DFT results

orthorhombic Ni<sub>2</sub>Ge | CHGNet 0.3.0 (machine-learned potential) | unit-cell volume (Z = 4): 143.0 Å³
orthorhombic IrRuO<sub>4</sub> (space group No. 65) | DFT (PBEsol) | unit-cell volume: 125.4 Å³ | number of atoms in the cell: 12